Simulation summary

When MoRh2Ni [Amm2] is calculated with PBEsol+DMFT, the linear specific heat coefficient γ is 7.948 mJ/(mol K²).

When amorphous Si70Al15Sr15 oxide is calculated with r²SCAN+rVV10 (remark: a learned potential made the glass), the S_vib at T = 300 K is 1.90 k_B per atom and the zero-point vibrational energy is 96.6 meV/atom.

We ran r2SCAN on Sc2AlB6 [P6/mmm] and found that its convex hull distance ΔE_hull is 62 meV/atom, its cohesive energy is 6.05 eV per atom, its electronic density of states at the Fermi level N(EF) is 0.23 per eV per atom, its bare electronic specific heat coefficient γ is 4.86 mJ/(mol K²) and its ρ is 3.55 g/cm^3.

We ran r²SCAN+rVV10 on Pu2BrCl4 [R-3m] and found that its convex hull distance ΔE_hull is 65 meV/atom, its cohesive energy is 4.35 eV per atom, its electronic density of states at the Fermi level N(EF) is 1.15 per eV per atom, its bare electronic specific heat coefficient γ is 18.97 mJ/(mol K²), its ρ is 5.85 g/cm^3 and its energy of formation including the spin-orbit interaction is -2.257 eV per atom.

We ran r²SCAN+U on CuFeV4O12 [C2] and found that its S_vib(50 K) is 34 J/(mol K), its S_vib(100 K) is 106 J/(mol K), its S_vib(200 K) is 254 J/(mol K), its S_vib(298 K) is 374 J/(mol K), its S_vib(600 K) is 635 J/(mol K) and its S_vib(1000 K) is 851 J/(mol K).

When CoCrS2 [P-4m2] is calculated with r²SCAN+rVV10, the S_vib(50 K) is 8.4 J/(mol K), the S_vib(100 K) is 28.8 J/(mol K), the S_vib(200 K) is 71.6 J/(mol K), the S_vib(298 K) is 104.4 J/(mol K), the S_vib(600 K) is 169.6 J/(mol K) and the S_vib(1000 K) is 219.6 J/(mol K).

When Ti6O [P-31m] (+1% biaxial strain in the (11-20) plane) is calculated with PBEsol+DMFT, the linear specific heat coefficient γ is 14.581 mJ/(mol K²).

We ran r2SCAN on amorphous Ti47Zr27Al26 (remark: a learned potential made the glass; some cells are partly ordered) and found that its density of states N(EF) is 1 per eV per atom and its γ_band is 2.9 ×10⁻⁴ k_B/K per atom.

When Nb2AuC [R-3m] is calculated with PBEsol+DMFT, the linear specific heat coefficient γ is 5.360 mJ/(mol K²).

We ran PBEsol+DMFT on YScPd2 [Fm-3m] and found that its linear specific heat coefficient γ is 5.944 mJ/(mol K²).

We ran r2SCAN on NbCoAs2 [Pnma] and found that its cohesive energy is 4.69 eV per atom, its electronic density of states at the Fermi level N(EF) is 0.50 per eV per atom, its bare electronic specific heat coefficient γ is 4.72 mJ/(mol K²) and its ρ is 8.20 g/cm^3.

When Ba2Ca8Mg [P4/mmm] is calculated with r2SCAN, the convex hull distance ΔE_hull is 83 meV/atom, the cohesive energy is 1.98 eV per atom, the electronic density of states at the Fermi level N(EF) is 0.92 per eV per atom, the bare electronic specific heat coefficient γ is 24.0 mJ/(mol K²) and the ρ is 2.00 g/cm^3.